Simulation summary

| Formula | Functional | Remark | Total spin moment [μB/formula unit] |
|---|---|---|---|
| CsCl-type TmMg | r2SCAN | other calculations of this phase find no net moment | 1.53 |